DFT results

DFT (r2SCAN) predicts that LiHoMgWN4 [Pc] has a hydrostatic charge constant (dh) of 42.1 pC/N, a max. piezoelectric shear coefficient d_shear of 197.4 pC/N and a maximum thickness-shear mode (TSM) coupling k² of 66.0 %.